crystal; space group; functional; result
SrMn2H6; No. 74; r2SCAN; net moment per formula unit 0.00 μB
KTaCl6; No. 12; r2SCAN+rVV10; total magnetic moment 0.00 μB per formula unit